Computed values

U₂CeNa₃N₆ (C2/m) / DFT-r2SCAN / unit cell volume (Z = 2): 363.4 Å³
GaMgSbTe (R3m) / r2SCAN+rVV10 / unit cell volume (hexagonal axes): 1321 Å³ / number of atoms in the cell: 48